DFT results

1. TaFeTe2 (space group #156), spins 120° spiral: r²SCAN+D3(BJ) (remark: doubtful) total energy with respect to the ferromagnetically initialised state -28.11 meV per Fe atom